DFT results

| crystal | space group | theory | result |
|---|---|---|---|
| TaMgLaCaO6 | Pc | DFT (r2SCAN) | electric field gradient (EFG) V_zz at tantalum nuclei 3.64 ×10²¹ V/m²; Ta-site field-gradient asymmetry parameter 0.96; magnitude of the Ta quadrupole coupling constant 279 MHz; highest Ta NQR frequency 53.9 MHz |
| Y3Co4Ge4 | I-43m | DFT (r2SCAN) | number of 4p electrons per germanium atom in filled states 3.1; centroid of the occupied Ge 4p PDOS (E_F = 0) -3.45 eV |